First-principles data

D03 Fe$_{3}$Ga (Fm$\bar{3}$m)
functional: r2SCAN meta-GGA
remark: doubtful: it includes the strain energy of another functional's geometry
formation energy: -0.05 eV/atom